compound, symmetry, case, theory, remark, result
Li2ScIO6, R3, Mg on Sc's site, r²SCAN with HSE06 band edges, further charges may be stable, unpaired electrons (charge 0) 1; unpaired electrons (charge -1) 0.00
NiGa/CdSe(10-10) Schottky junction, -, -, r²SCAN with HSE06 band edges, this method failed a lab check: a barrier's change between two contacts on one III–V crystal; this method failed a lab check: a barrier's change between two nitrides or other such compounds on Si or Ge, electron barrier 0.136 eV; hole barrier 1.28 eV
tetragonal Ru3Ir5, "I-4m2, No. 119", -, DFT (r2SCAN), -, density 18.84 g/cm³; energy above competing phases 9 meV/atom; cohesive energy 6.83 eV/atom; states at Fermi level 0.88 per eV per atom
monoclinic Ra2AuI3, "P2_1/m, No. 11", -, r²SCAN+rVV10, -, bulk modulus 25 GPa
triclinic NaOs2Br8, "P-1, No. 2", -, r²SCAN+rVV10, -, nearest neighbours (Os–Os) 2.24 Å; nearest neighbours (Os–Br) 2.43 Å; nearest neighbours (Na–Br) 2.96 Å
tetragonal Hf3Ni4Sb4, "I-42m, No. 121", hole carriers, r²SCAN+SOC, "The undoped crystal's own electrons and holes change the coefficient by 10 μV/K or more up to 10¹⁸ per cm³ at 600 K and up to 10¹⁹ at 900 K, and the second set's often at heavier doping and lower temperature too. Those values, of which some even have their sign reversed, hang on the gap, and on giving electrons and holes the same relaxation time. HSE06 gives these bands a gap of 0.84 eV", Seebeck coefficient at 900 K (doping 1e+18 per cm³) -41 μV/K; Seebeck coefficient at 900 K (doping 1e+19 per cm³) 379 μV/K; Seebeck coefficient at 900 K (doping 1e+20 per cm³) 372 μV/K; Seebeck coefficient at 900 K (doping 1e+21 per cm³) 181 μV/K
Cr3Si-type Ti3Pt, -, -, DFT (r2SCAN), -, Curie Weiss temperature 100 K
monoclinic AgHfSi2O7, "C2, No. 5", -, DFT (r2SCAN), -, distance to the next valence band of its spin 0.18 eV